[r²SCAN] tetragonal intermetallic ZnGa4Al4 (space group I4/mmm): ΔE_f = 0.10 eV/atom
[r2SCAN+rVV10 with HSE06 band edges] hexagonal Rb2Se2 (rubidium selenide) (space group P-62m), sulfur-on-selenium substitution, site multiplicity 2, Wyckoff letter e, coordinates 0 0 0.3: transition level ε(0/2−) measured from the VBM = 1.84 eV, transition level ε(0/2−) measured down from the CBM = 0.04 eV
[r2SCAN+rVV10] rhombohedral intermetallic LaAuBi (space group R-3m): elastic modulus c11 = 93.0 GPa, elastic modulus c12 = 57.7 GPa, elastic modulus c13 = 51.4 GPa, elastic modulus c33 = 94.0 GPa, elastic modulus c44 = 29.8 GPa, elastic modulus c14 = -6.8 GPa
[r²SCAN] rhombohedral Lu3BiSn4O14 (lutetium bismuth tin oxide) (space group R-3m): E_hull = 7 meV/atom, energy of cohesion = 5.59 eV/atom, mass density = 8.51 g/cm³, heat of formation with spin-orbit effects included = -2.465 eV/atom
[r2SCAN with HSE06 band edges] tetragonal GaO (gallium(II) oxide) (space group P4_12_12), chlorine-on-oxygen substitution: E_ZPL (hole capture, initial charge -1) = 2.69 eV, lattice relaxation energy for hole capture by the -1 charge state = 0.97 eV, mean phonon energy of the q → q + 1 hole-capture transition with q = -1 = 37 meV, lower limit on the Huang–Rhys factor for hole capture by a center of charge -1 = 26.4, classical hole capture barrier (q = -1) = 0.76 eV, PL peak position for radiative hole capture by the -1 charge state = 1.72 eV
[HSE06] Sr4Te3Se (space group P2/c): calculated bandgap energy = 2.50 eV
[r²SCAN] tetragonal intermetallic TiVAg (space group I4/mmm): reflectance at a wavelength of 450 nm = 60 %, reflectance at a wavelength of 550 nm = 61 %, reflectance at a wavelength of 633 nm = 59 %, reflectance at a wavelength of 650 nm = 60 %
[HSE06] tetragonal Cu2FeGeS4 (space group I-4): calculated bandgap energy = 1.92 eV